Simulation summary

Calculations on BeB2O4 [Pc] with r2SCAN, harmonic yield a zero-point energy by r2SCAN of 130.9 meV per atom and a vibrational entropy at 298 K by r2SCAN of 44.1 J/(mol K).